DFT results

Task: estimate the r2SCAN result for Fe2NbGe in Fm-3m, No. 225.
Answer: ΔE_hull 177 meV per atom, cohesive energy 5.01 eV atom⁻¹, N(E_F) 0.29 per eV per atom, Sommerfeld constant without mass enhancement 2.76 mJ/(mol K²) and volumetric mass density 8.72 g/cc